DFT results

With DFT-r2SCAN, we obtain for Pr2Mn2O3Se2 (I4/mmm) a vibrational free energy (50 K) of 40 meV/atom, a vibrational free energy (100 K) of 36 meV/atom, a vibrational free energy (200 K) of 19 meV/atom, a vibrational free energy (298 K) of -9 meV/atom, a vibrational free energy (600 K) of -134 meV/atom and a vibrational free energy (1000 K) of -358 meV/atom.

Calculations on Cu2CdGeSeS3 (Cm) with DFT-r2SCAN yield a vibrational free energy (50 K) of 34 meV/atom, a vibrational free energy (100 K) of 29 meV/atom, a vibrational free energy (200 K) of 9 meV/atom, a vibrational free energy (298 K) of -21 meV/atom, a vibrational free energy (600 K) of -155 meV/atom and a vibrational free energy (1000 K) of -392 meV/atom.

With DFT-r2SCAN, we obtain for LiBeAs (No. 129) a vibrational free energy (50 K) of 52 meV/atom, a vibrational free energy (100 K) of 50 meV/atom, a vibrational free energy (200 K) of 39 meV/atom, a vibrational free energy (298 K) of 20 meV/atom, a vibrational free energy (600 K) of -79 meV/atom and a vibrational free energy (1000 K) of -267 meV/atom.

With DFT-r2SCAN, we obtain for LiSr3RuO6 (No. 167) a vibrational free energy (50 K) of 55 meV/atom, a vibrational free energy (100 K) of 53 meV/atom, a vibrational free energy (200 K) of 42 meV/atom, a vibrational free energy (298 K) of 23 meV/atom, a vibrational free energy (600 K) of -75 meV/atom and a vibrational free energy (1000 K) of -261 meV/atom.

With r2SCAN+U, we obtain for GeV2O6 (P-1) a vibrational free energy (50 K) of 78 meV/atom, a vibrational free energy (100 K) of 77 meV/atom, a vibrational free energy (200 K) of 72 meV/atom, a vibrational free energy (298 K) of 60 meV/atom, a vibrational free energy (600 K) of -11 meV/atom and a vibrational free energy (1000 K) of -158 meV/atom.

With DFT-r2SCAN, we obtain for half-Heusler MgCuSb a vibrational free energy (50 K) of 29 meV/atom, a vibrational free energy (100 K) of 25 meV/atom, a vibrational free energy (200 K) of 6 meV/atom, a vibrational free energy (298 K) of -25 meV/atom, a vibrational free energy (600 K) of -161 meV/atom and a vibrational free energy (1000 K) of -402 meV/atom.

With DFT-r2SCAN, we obtain for BaRuTeO6 (No. 149) a vibrational free energy (50 K) of 66 meV/atom, a vibrational free energy (100 K) of 64 meV/atom, a vibrational free energy (200 K) of 53 meV/atom, a vibrational free energy (298 K) of 35 meV/atom, a vibrational free energy (600 K) of -55 meV/atom and a vibrational free energy (1000 K) of -231 meV/atom.

With r2SCAN+rVV10, we obtain for PdAuF6 (No. 14) a vibrational free energy (50 K) of 51 meV/atom, a vibrational free energy (100 K) of 48 meV/atom, a vibrational free energy (200 K) of 33 meV/atom, a vibrational free energy (298 K) of 10 meV/atom, a vibrational free energy (600 K) of -100 meV/atom and a vibrational free energy (1000 K) of -303 meV/atom.

Calculations on Cd5TeS4 (R3m) with r2SCAN+rVV10 yield a vibrational free energy (50 K) of 28 meV/atom, a vibrational free energy (100 K) of 21 meV/atom, a vibrational free energy (298 K) of -39 meV/atom, a vibrational free energy (600 K) of -191 meV/atom and a vibrational free energy (1000 K) of -452 meV/atom.

With r2SCAN+rVV10, we obtain for CaSn2Te3 (No. 71) a vibrational free energy (50 K) of 15 meV/atom, a vibrational free energy (100 K) of 7 meV/atom, a vibrational free energy (200 K) of -25 meV/atom, a vibrational free energy (298 K) of -69 meV/atom, a vibrational free energy (600 K) of -249 meV/atom and a vibrational free energy (1000 K) of -548 meV/atom.

With DFT-r2SCAN, we obtain for EuBi2O4Cl (No. 123) a vibrational free energy (50 K) of 46 meV/atom, a vibrational free energy (100 K) of 43 meV/atom, a vibrational free energy (200 K) of 28 meV/atom, a vibrational free energy (298 K) of 4 meV/atom, a vibrational free energy (600 K) of -110 meV/atom and a vibrational free energy (1000 K) of -319 meV/atom.

With r2SCAN+rVV10, we obtain for Ag2SnTe2Se (Cmc21) a vibrational free energy (50 K) of 17 meV/atom, a vibrational free energy (100 K) of 8 meV/atom, a vibrational free energy (200 K) of -25 meV/atom, a vibrational free energy (298 K) of -70 meV/atom, a vibrational free energy (600 K) of -251 meV/atom and a vibrational free energy (1000 K) of -550 meV/atom.

With r2SCAN+U, we obtain for LaMnO4 (No. 14) a vibrational free energy (50 K) of 66 meV/atom, a vibrational free energy (100 K) of 64 meV/atom, a vibrational free energy (200 K) of 52 meV/atom, a vibrational free energy (298 K) of 33 meV/atom, a vibrational free energy (600 K) of -62 meV/atom and a vibrational free energy (1000 K) of -242 meV/atom.

Calculations on CuCd2InS4 (No. 121) with DFT-r2SCAN yield a vibrational free energy (50 K) of 33 meV/atom, a vibrational free energy (100 K) of 28 meV/atom, a vibrational free energy (200 K) of 7 meV/atom, a vibrational free energy (298 K) of -24 meV/atom, a vibrational free energy (600 K) of -162 meV/atom and a vibrational free energy (1000 K) of -404 meV/atom.

With DFT-r2SCAN, we obtain for HfCuSi2 (P4/nmm) a vibrational free energy (50 K) of 41 meV/atom, a vibrational free energy (100 K) of 39 meV/atom, a vibrational free energy (200 K) of 25 meV/atom, a vibrational free energy (298 K) of 2 meV/atom, a vibrational free energy (600 K) of -111 meV/atom and a vibrational free energy (1000 K) of -320 meV/atom.

With DFT-r2SCAN, we obtain for BaPd5 (No. 191) a vibrational free energy (50 K) of 21 meV/atom, a vibrational free energy (100 K) of 15 meV/atom, a vibrational free energy (200 K) of -12 meV/atom, a vibrational free energy (298 K) of -50 meV/atom, a vibrational free energy (600 K) of -210 meV/atom and a vibrational free energy (1000 K) of -483 meV/atom.

With DFT-r2SCAN, we obtain for ScGe2 (Cmcm) a vibrational free energy (50 K) of 30 meV/atom, a vibrational free energy (100 K) of 27 meV/atom, a vibrational free energy (200 K) of 9 meV/atom, a vibrational free energy (298 K) of -21 meV/atom, a vibrational free energy (600 K) of -153 meV/atom and a vibrational free energy (1000 K) of -389 meV/atom.

With r2SCAN+rVV10, we obtain for Mg5MnSb4 (No. 156) a vibrational free energy (50 K) of 27 meV/atom, a vibrational free energy (100 K) of 22 meV/atom, a vibrational free energy (298 K) of -35 meV/atom, a vibrational free energy (600 K) of -181 meV/atom and a vibrational free energy (1000 K) of -435 meV/atom.

With DFT-r2SCAN, we obtain for copper(II) oxide (No. 131) a vibrational free energy (50 K) of 62 meV/atom, a vibrational free energy (100 K) of 60 meV/atom, a vibrational free energy (200 K) of 50 meV/atom, a vibrational free energy (298 K) of 33 meV/atom, a vibrational free energy (600 K) of -57 meV/atom and a vibrational free energy (1000 K) of -232 meV/atom.

Calculations on Co3N (P6322) with DFT-r2SCAN yield a vibrational free energy (50 K) of 53 meV/atom, a vibrational free energy (100 K) of 51 meV/atom, a vibrational free energy (200 K) of 40 meV/atom, a vibrational free energy (298 K) of 19 meV/atom, a vibrational free energy (600 K) of -81 meV/atom and a vibrational free energy (1000 K) of -271 meV/atom.

Calculations on Ba3LaS4 (No. 13) with r2SCAN+rVV10 yield a vibrational free energy (50 K) of 26 meV/atom, a vibrational free energy (100 K) of 21 meV/atom, a vibrational free energy (200 K) of -1 meV/atom, a vibrational free energy (298 K) of -35 meV/atom, a vibrational free energy (600 K) of -181 meV/atom and a vibrational free energy (1000 K) of -434 meV/atom.

Calculations on Ag(O2)F (No. 20) with DFT-r2SCAN yield a vibrational free energy (50 K) of 48 meV/atom, a vibrational free energy (100 K) of 43 meV/atom, a vibrational free energy (200 K) of 22 meV/atom, a vibrational free energy (298 K) of -9 meV/atom, a vibrational free energy (600 K) of -143 meV/atom and a vibrational free energy (1000 K) of -378 meV/atom.

With r2SCAN+U, we obtain for CoSiO3 (Pbca) a vibrational free energy (50 K) of 86 meV/atom, a vibrational free energy (100 K) of 85 meV/atom, a vibrational free energy (200 K) of 79 meV/atom, a vibrational free energy (298 K) of 66 meV/atom, a vibrational free energy (600 K) of -6 meV/atom and a vibrational free energy (1000 K) of -154 meV/atom.

Calculations on CH5FO4PSc (P212121) with r2SCAN+rVV10 yield a vibrational free energy (50 K) of 170 meV/atom, a vibrational free energy (100 K) of 168 meV/atom, a vibrational free energy (200 K) of 162 meV/atom, a vibrational free energy (298 K) of 150 meV/atom, a vibrational free energy (600 K) of 89 meV/atom and a vibrational free energy (1000 K) of -36 meV/atom.